DFT results

- CdTiO3 (space group Pmc21): r²SCAN average QTAIM atomic volume of Cd 13.4 Å^3, average QTAIM atomic volume of Ti 6.8 Å^3, average QTAIM atomic volume of O 11.6 Å^3